Calculated properties

[r²SCAN] rhombohedral scandium copper phosphide ScCu4P2 [R-3m]: daylight through a 10 nm film = 27 %, width of hyperbolic range = 0.14 eV, mean interband ε2 from 800 to 2500 nm = 14